| Crystal | Symmetry | Theory | Result | observed |
|---|---|---|---|---|
| FeSn phase | - | r²SCAN | reaction volume change ΔV/V0 (elements → compound) -6.70 %; heat of formation 1.18 kJ/mol; energy above competing phases 1.18 kJ/mol; Young's modulus 134.900 GPa; bulk modulus (K) 93.7 GPa; G 53.5 GPa | - |
| Ru3Ag2Co7 | P3m1 | PBEsol+DMFT | linear specific heat coefficient γ 144.7 mJ/(mol K²) | - |
| Pt2CuZn | Fm-3m | r²SCAN | hull distance 1 meV per atom; cohesive energy 4.60 eV/atom; DOS at the Fermi level 0.16 per eV per atom; bare electronic specific heat coefficient γ 1.48 mJ/(mol K²); mass per unit volume 15.73 g/cm³; spin-orbit-corrected formation energy per atom -0.387 eV/atom | - |
| Sc3Pd2Ge4 | C2/m | r²SCAN | hull distance 53 meV per atom; cohesive energy 4.79 eV/atom; DOS at the Fermi level 0.33 per eV per atom; bare electronic specific heat coefficient γ 6.93 mJ/(mol K²); mass per unit volume 6.58 g/cm³ | - |
| Hf3Co2Cu3 | P-62m | r²SCAN | hull distance 132 meV per atom; cohesive energy 5.19 eV/atom; DOS at the Fermi level 0.66 per eV per atom; bare electronic specific heat coefficient γ 12.48 mJ/(mol K²); mass per unit volume 11.48 g/cm³; spin-orbit-corrected formation energy per atom -0.166 eV/atom | - |
| Pd6CuGa5 | P2/m | r²SCAN | hull distance 68 meV per atom; cohesive energy 4.09 eV/atom; DOS at the Fermi level 0.35 per eV per atom; bare electronic specific heat coefficient γ 10.0 mJ/(mol K²); mass per unit volume 10.21 g/cm³ | - |
| Mn4Al3 | C2/m | r²SCAN | S_vib(50 K) 9.1 J/(mol K); S_vib(100 K) 47.6 J/(mol K); S_vib(200 K) 129.5 J/(mol K); S_vib(298 K) 190.4 J/(mol K); S_vib(600 K) 305.9 J/(mol K); S_vib(1000 K) 394.1 J/(mol K) | - |
| Mo3Pt3Co2 | Pmm2 | PBEsol+DMFT | linear specific heat coefficient γ 46.536 mJ/(mol K²) | - |
| Fe3NiB2 | Fmm2 | r²SCAN | hull distance 21 meV per atom; cohesive energy 5.41 eV/atom; DOS at the Fermi level 0.36 per eV per atom; bare electronic specific heat coefficient γ 5.16 mJ/(mol K²); mass per unit volume 7.62 g/cm³ | - |
| Nb3V3GeSi2 | P-62m | PBEsol+DMFT | linear specific heat coefficient γ 45.558 mJ/(mol K²) | - |
| Ti16Ru15Sb | Fm-3m | r²SCAN, harmonic | first phonon band gap edge ratio from r2SCAN (upper/lower, 1 when there is no gap) 1; zero-point energy (ZPE) calculated with r2SCAN 39.3 meV per atom; DFT (r2SCAN) vibrational entropy at T = 298 K 858 J/(mol K) | - |
| HfTi3N4 | Pmm2 | PBEsol+DMFT | linear specific heat coefficient γ 6.824 mJ/(mol K²) | - |
| m-GaTe | - | r²SCAN+rVV10 | Cv (T = 50 K) 20.8 J/(mol K); Cv (T = 100 K) 36.0 J/(mol K); Cv (T = 200 K) 45.4 J/(mol K); Cv (T = 298 K) 47.8 J/(mol K); Cv (T = 600 K) 49.4 J/(mol K); Cv (T = 1000 K) 49.6 J/(mol K) | heat capacity = 49.4 J/(mol K) (298 K) |
| Ca8MgPd2 | C2/m | r²SCAN | hull distance 50 meV per atom; cohesive energy 2.69 eV/atom; DOS at the Fermi level 0.83 per eV per atom; bare electronic specific heat coefficient γ 21.6 mJ/(mol K²); mass per unit volume 2.57 g/cm³ | - |
| Fe4TiSi3 | P4/mmm | PBEsol+DMFT | linear specific heat coefficient γ 3.616 mJ/(mol K²) | - |
| BaSn2O3 | Cmcm | r²SCAN | S_vib(50 K) 31.2 J/(mol K); S_vib(100 K) 73.8 J/(mol K); S_vib(200 K) 140.4 J/(mol K); S_vib(298 K) 189.0 J/(mol K); S_vib(600 K) 285.0 J/(mol K); S_vib(1000 K) 359.4 J/(mol K) | - |